* CdBeSSe (P3m1): PET-OMat-S (machine-learned potential) cell volume 86.14 Å³, number of formula units Z 1
* KAlZr2O6 (Amm2): SevenNet-l3i5+D3(BJ) (machine-learned potential) cell volume (20 atoms) 366.9 Å³